Task: estimate the HSE06 result for La2Pd6B (0001) (P-3m1) (15.9 Å thick).
Answer: DOS near E_F (about ±0.2 eV) 0.261 states/eV per atom

Q: What does LAK give for VIr (Pm-3m)?
A: The DOS near E_F (about ±0.2 eV) is 0.860 states/eV per atom, the average v_F is 4.303 10⁵ m/s, the spin polarization near the Fermi level is 85.32 % and the largest atomic spin magnetic moment is 1.441 Bohr magnetons.

Task: estimate the TASK result for CdSnS2 (Amm2).
Answer: DOS near E_F (about ±0.2 eV) 0.054 states/eV per atom

Q: What does vdW-DF-cx give for HfAuZn2 (Fm-3m)?
A: The DOS near E_F (about ±0.2 eV) is 0.543 states/eV per atom and the average v_F is 4.419 10⁵ m/s.